DFT results

According to r²SCAN, Ga2SiSe (space group I-42d, #122) has a largest Pockels coefficient of 3.79 pm/V, a largest n3r of 139 pm/V and a largest n3r over the permittivity along the field of 9.70 pm/V. According to r²SCAN, SnAgLa3S7 (space group P6_3, #173) has a largest Pockels coefficient of 0.60 pm/V, a largest n3r of 10.7 pm/V and a largest n3r over the permittivity along the field of 0.59 pm/V. At the r²SCAN level, HfSrSi2O7 (space group C2, #5) shows a largest Pockels coefficient of 2.67 pm/V, a largest n3r of 14.5 pm/V and a largest n3r over the permittivity along the field of 1.13 pm/V. At the r²SCAN level, aluminium arsenate (space group P3_121, #152) shows a largest Pockels coefficient of 0.66 pm/V, a largest n3r of 2.71 pm/V and a largest n3r over the permittivity along the field of 0.55 pm/V.